Calculated properties

## V<sub>2</sub>O<sub>3</sub> (space group Pnma, No. 62)
MACE-MPA-0 (machine-learned potential) results
conventional cell volume (Z = 4): 200.1 Å³

## Al<sub>4</sub>Ga<sub>2</sub>O<sub>9</sub> (space group P-3c1, No. 165)
HSE06 hybrid DFT results
unit cell volume (30 atoms): 265.5 Å³
volume per atom: 8.850 Å³

## Ti<sub>2</sub>SiGe<sub>3</sub> (space group C2, No. 5)
r2SCAN meta-GGA results
conventional cell volume: 184.4 Å³
number of formula units Z: 2
volume per atom: 15.36 Å³

## Ti<sub>2</sub>GeO<sub>6</sub> (space group P-31m, No. 162)
revTPSS results
conventional cell volume: 88.94 Å³
number of formula units Z: 1
volume per atom: 9.882 Å³

## Ga<sub>4</sub>InN<sub>5</sub> (space group Cm, No. 8)
r2SCAN meta-GGA results
unit-cell volume: 243.8 Å³
number of formula units Z: 2
volume per atom: 12.19 Å³

## Zr7Co2Pd2 (space group Imm2)
r2SCAN meta-GGA results
unit cell volume: 429.7 Å³
number of atoms in the cell: 22

## NiCoVSi<sub>6</sub> (space group I4mm, No. 107)
PET-OMat-S (machine-learned potential) results
cell volume V: 247.5 Å³
number of formula units Z: 2

## Cd<sub>4</sub>ZnSSe<sub>4</sub> (space group Imm2, No. 44)
DFT (PBEsol) results
unit cell volume (20 atoms): 523.1 Å³
volume per atom: 26.15 Å³

## Ni<sub>3</sub>B (space group Pnma, No. 62)
r2SCAN meta-GGA results
unit cell volume (Z = 4): 146.4 Å³
volume per atom: 9.150 Å³

## Rb<sub>5</sub>O<sub>2</sub>I (space group Cmcm, No. 63)
r²SCAN+rVV10 results
unit cell volume (32 atoms): 1062 Å³

## NbTa<sub>3</sub>AsP<sub>3</sub> (space group Cm, No. 8)
HSE06 hybrid DFT results
unit cell volume: 255.9 Å³
number of formula units Z: 2

## CuLaO<sub>3</sub> (space group Pm-3m, No. 221)
DFT (PBE) results
cell volume: 58.15 Å³
number of formula units Z: 1
volume per atom: 11.63 Å³